Calculated properties

* zinc-blende GaP [F-43m]: GFN1-xTB (tight binding) volume of the unit cell (Z = 4) 180.2 Å³, volume per atom 22.53 Å³
* Zr-Ru-Rh compound Zr4RuRh [#123]: WC volume of the unit cell 112.2 Å³, number of atoms in the cell 6